Computed values

1. NaAl(CN2)2 in Pnma, no. 62: HSE06, on the structure from r²SCAN+rVV10 electronic permittivity in HSE06 2.74